* Sr2Mn(BO3)2 (R-3m): HSE06 calculated band gap 4.32 eV
* NbSe₂H (R3m): HSE06+D3(BJ) calculated band gap 1.65 eV
* Cs₂SbCl₄F₂ (P-1): HSE06 calculated band gap 1.11 eV
* ordered Si₀.₅Sn₀.₅ (P3m1): PBEsol calculated band gap 0.30 eV